DFT (r2SCAN) run on Ba4CuO5 (P21/m) finished: density = 5.42 g/cm³, energy above competing phases = 45 meV/atom, cohesive energy = 5.00 eV/atom
r²SCAN+rVV10 run on Cl8 Cu2 Na5 (#71) finished: density = 2.68 g/cm³, energy above competing phases = 44 meV/atom, cohesive energy = 3.26 eV/atom
DFT (r2SCAN) run on Ag1 Ba1 P1 (#194) finished: density = 5.84 g/cm³, energy above competing phases = -64 meV/atom, cohesive energy = 3.65 eV/atom
DFT (r2SCAN) run on Hg1 S2 Tl2 (#12) finished: density = 7.42 g/cm³, energy above competing phases = 41 meV/atom, cohesive energy = 2.43 eV/atom
r²SCAN+rVV10 run on CsZnSb2 (P4/nmm) finished: density = 5.43 g/cm³, energy above competing phases = 40 meV/atom, cohesive energy = 2.35 eV/atom, states at Fermi level = 0.30 per eV per atom
DFT (r2SCAN) run on Co2 H1 P1 Ta1 (#63) finished: density = 10.87 g/cm³, cohesive energy = 4.98 eV/atom, states at Fermi level = 0.539 per eV per atom
DFT (r2SCAN) run on Mg1 O6 Ra2 Re1 (#225) finished: density = 9.09 g/cm³, energy above competing phases = -14 meV/atom, cohesive energy = 5.53 eV/atom, states at Fermi level = 0.37 per eV per atom
r²SCAN+rVV10 run on Au1 Cs3 Se2 (#167) finished: density = 4.84 g/cm³, energy above competing phases = -35 meV/atom, cohesive energy = 3.05 eV/atom
DFT (PBEsol) run on Ag1 In1 Ni2 (#225) finished: density = 10.05 g/cm³, mean distance to the nearest neighbour = 2.633 Å, lattice constant a = 6.080 Å, mean distance from the In site to its 8 nearest neighbours = 2.633 Å
DFT (r2SCAN) run on Ba1 Ga2 Te4 (#66) finished: density = 5.18 g/cm³, energy above competing phases = -50 meV/atom, cohesive energy = 3.35 eV/atom
r²SCAN+rVV10 run on B1 Cl1 O3 Si1 (#147) finished: density = 1.99 g/cm³, energy above competing phases = 52 meV/atom, cohesive energy = 5.98 eV/atom
DFT (r2SCAN) run on Au1 Tl1 (#194) finished: density = 13.76 g/cm³, cohesive energy = 2.74 eV/atom, states at Fermi level = 0.47 per eV per atom
DFT (r2SCAN) run on Na2 S1 (#15) finished: density = 1.89 g/cm³, energy above competing phases = 92 meV/atom, cohesive energy = 2.88 eV/atom [experiment: Na2 S1 (Fm-3m): density = 1.856 g/cm³ (293 K), cohesive energy = 2.94 eV per atom (heats of formation)]
DFT (r2SCAN) run on CoPd2Te4 (C2/m) finished: density = 8.27 g/cm³, energy above competing phases = 59 meV/atom, cohesive energy = 3.37 eV/atom, states at Fermi level = 0.58 per eV per atom
DFT (r2SCAN) run on Cu2 La1 Zn3 (#191) finished: density = 7.61 g/cm³, energy above competing phases = -36 meV/atom, cohesive energy = 3.00 eV/atom, states at Fermi level = 0.47 per eV per atom
r²SCAN+U run on Cu1 Fe1 Li2 O4 (#119) finished: density = 4.74 g/cm³
DFT (r2SCAN) run on rhombohedral NaAsF6 finished: density = 3.25 g/cm³, energy above competing phases = -184 meV/atom, cohesive energy = 3.74 eV/atom
DFT (r2SCAN) run on Nb2GaC MAX phase finished: density = 7.69 g/cm³, energy above competing phases = -16 meV/atom, cohesive energy = 6.43 eV/atom, states at Fermi level = 0.43 per eV per atom [experiment: density = 7.73 g/cm³ (theoretical density from lattice parameters)]
DFT (r2SCAN) run on Eu5Nb4VO20 (I41/a) finished: density = 6.50 g/cm³, energy above competing phases = 9 meV/atom, cohesive energy = 6.38 eV/atom
r²SCAN+rVV10 run on Tl4TeO5 (P1) finished: density = 9.37 g/cm³, energy above competing phases = 28 meV/atom, cohesive energy = 3.57 eV/atom
r²SCAN+rVV10 run on Al1 H6 O6 Sc1 (#7) finished: density = 2.47 g/cm³, energy above competing phases = 33 meV/atom, cohesive energy = 4.77 eV/atom
r²SCAN+rVV10 run on Br1 I3 Pb2 (#160) finished: density = 6.03 g/cm³, energy above competing phases = 53 meV/atom, cohesive energy = 2.77 eV/atom
r²SCAN+rVV10 run on Ba1 Cu1 Ga3 (#107) finished: density = 6.51 g/cm³, energy above competing phases = 49 meV/atom, cohesive energy = 3.49 eV/atom, states at Fermi level = 0.40 per eV per atom
DFT (r2SCAN) run on Na2CoSiO4 (Pc) finished: density = 3.26 g/cm³, energy above competing phases = 22 meV/atom, cohesive energy = 5.06 eV/atom
DFT (r2SCAN) run on cotunnite SrF2 finished: density = 4.74 g/cm³, energy above competing phases = 27 meV/atom, cohesive energy = 5.40 eV/atom [experiment: SrF2 (Fm-3m): cohesive energy = 5.28 eV per atom (heats of formation); SrF2 (fluorite, Fm-3m): density = 4.277 g/cm³ (from X-ray cell)]
DFT (r2SCAN) run on Au1 Na1 O8 S2 (#14) finished: density = 4.17 g/cm³, energy above competing phases = -27 meV/atom, cohesive energy = 4.05 eV/atom
DFT (r2SCAN) run on O6 Sn2 Zr1 (#136) finished: density = 6.33 g/cm³, energy above competing phases = 47 meV/atom, cohesive energy = 5.70 eV/atom
r²SCAN+rVV10 run on La3 Se3 Sn1 (#5) finished: density = 6.53 g/cm³, cohesive energy = 5.43 eV/atom
DFT (r2SCAN) run on La3W2N6 (I4/mmm) finished: density = 8.99 g/cm³, cohesive energy = 6.44 eV/atom, states at Fermi level = 0.36 per eV per atom
r²SCAN+rVV10 run on In1 K1 O4 W1 (#12) finished: density = 5.00 g/cm³, energy above competing phases = 114 meV/atom, cohesive energy = 5.38 eV/atom
PBE+U run on Cs1 Fe1 O2 (#92) finished: density = 4.74 g/cm³
DFT (PBE) run on Br1 Nd1 Te1 (#59) finished: density = 4.63 g/cm³